{"formula": "Al2GaGeRhSc3Sn", "sg": "Pm", "xc": "LAK", "remark": "doubtful: it includes the strain energy of another functional's geometry", "energy of mixing ΔE_mix (reference states: Sc3RhGaAl2Ge2 and Sc3RhGaAl2Sn2, both in space group Amm2) [meV/atom]": 9.617}